TiTaWCo (F-43m) / EAM (force field) / conventional cell volume (16 atoms): 254.5 Å³
Nb5Bi (Cmmm, #65) / PBEsol / conventional cell volume (12 atoms): 222.2 Å³
Ti2Si2SbTe (P4mm, #99) / r²SCAN / conventional cell volume: 108.9 Å³ / number of atoms in the cell: 6 / volume per atom: 18.15 Å³
HfMoSi2C4 (P3m1, #156) / MACE-MPA-0 (machine-learned potential) (remark: doubtful: it relaxed to a cell whose proportions differ from the given one's by over 8%) / conventional cell volume: 98.05 Å³ / number of formula units Z: 1
Ba5Nb3O3F20 (P63/m, #176) / r²SCAN / conventional cell volume: 958.5 Å³ / number of atoms in the cell: 62 / volume per atom: 15.46 Å³
SrRhHgGa2 (P4/mmm, #123) / vdW-DF3-opt2 / conventional cell volume: 119.1 Å³ / number of atoms in the cell: 5
Sc2CoGe6 (Cmce, #64) / r²SCAN / conventional cell volume (Z = 8): 1253 Å³
Ac2PbTe (R-3m, #166) / r²SCAN / conventional cell volume (hexagonal axes, 12 atoms): 482.6 Å³ / volume per atom: 40.22 Å³
Sr3N2 (R-3c) / MS1 / conventional cell volume (hexagonal axes, 30 atoms): 687.1 Å³
body-centered cubic Au / PW91 / conventional cell volume (2 atoms): 36.47 Å³
TlNpCl6 (P-31c, #163) / r²SCAN+rVV10 / conventional cell volume (Z = 2): 493.9 Å³ / volume per atom: 30.87 Å³
KLaNb4O12 (Pccm, #49) / r²SCAN / conventional cell volume: 497.9 Å³ / number of formula units Z: 2
Sc5TiRu8In2 (P2/m, #10) / N12 / conventional cell volume (16 atoms): 252.5 Å³ / volume per atom: 15.78 Å³
Sr2Co2ScN3 (Pmc21, #26) / r²SCAN / conventional cell volume: 529.9 Å³ / number of formula units Z: 4
MoRu (Pm-3m, #221) / PBE / conventional cell volume (Z = 1): 30.10 Å³
CeNi4Si (Cmmm) / SevenNet-l3i5 (machine-learned potential) / conventional cell volume: 165.6 Å³ / number of atoms in the cell: 12